[DFT (PBEsol)] Rb2Te5 (space group C2/m): unit cell volume (14 atoms) = 529.9 Å³
[DFT (PBEsol)] Na2TaBiO6 (space group R3): volume of the conventional unit cell (hexagonal axes, Z = 3) = 374.8 Å³
[optB88-vdW] EuF3 (space group Pnma): unit cell volume (Z = 4) = 206.9 Å³, volume per atom = 12.93 Å³
[MS-B86bl] RhCu2Mg3 (space group P4/mmm): volume of the unit cell = 92.23 Å³, number of formula units Z = 1, volume per atom = 15.37 Å³
[HSE12s] Ni2Sn (space group Fd-3m): unit cell volume = 326.4 Å³, number of formula units Z = 8, volume per atom = 13.60 Å³
[SevenNet-l3i5 (machine-learned potential)] AlVO4 (space group P63mc): unit-cell volume (12 atoms) = 260.6 Å³, volume per atom = 21.72 Å³
[DFT (PBEsol)] Cu12Al3Sn (space group P-6m2): volume of the conventional unit cell (Z = 1) = 200.9 Å³
[MACE-MPA-0 (machine-learned potential)] Zr2CoNiPb2 (space group P-4m2): unit cell volume = 121.8 Å³, number of formula units Z = 1
[DFT (PBEsol)] KCa2InCl6 (space group R3): conventional cell volume (hexagonal axes, Z = 3) = 867.6 Å³
[DFT (PBEsol)] AlGaS2Te (space group Imm2): cell volume = 503.7 Å³, number of formula units Z = 4
[Tersoff (force field)] Si2C (space group I-4m2) (remark: doubtful: it relaxed to a cell whose proportions differ from the given one's by over 8%): unit cell volume = 152.0 Å³, number of formula units Z = 4, volume per atom = 12.67 Å³
[DFT (PBEsol)] Zn2STe (space group C2): unit-cell volume = 186.7 Å³, number of formula units Z = 2